Computed values

Compound & Theory & Shortest distance across the interface [Å] & Interface dipole barrier [eV] \\
\hline
orthorhombic Nb2B3 (010) on top of cubic RuSi (110) & r²SCAN+rVV10 & 2.35 & -1.15 \\